When FeRu2(CO)6Cl6·8H2O in P-1 is calculated with r2SCAN+U+rVV10 shifted to the HSE06 gap, the long-wavelength refractive index is 1.77, the electronic part of the relative permittivity (ε<sub>el</sub>) is 3.13, the refractive index n (λ = 589 nm) is 1.81, the birefringence Δn at long wavelengths is 0.058, the optical birefringence at 589 nm is 0.070 and the V-number is 25.